Calculations on AgCd$_2$Cu$_3$S$_8$Si$_2$ in No. 5 with HSE06 yield a mean S-site bond distance (CN = 4) of 2.367 Å.